Simulation summary

dolomite calcium magnesium carbonate, element: C | PBEsol | average ¹³C shielding constant σ 4.7 ppm | spread of ¹³C NMR shieldings across sites 0 ppm